Calculated properties

- strontium metaborate [#56], (0 1 0) surface: DFT-r2SCAN surface ionization potential (IP) 6.24 eV
- manganese vanadium selenide (MnVSe3) [#11]: DFT-HSE06 net spin moment 0.00 μ_B/atom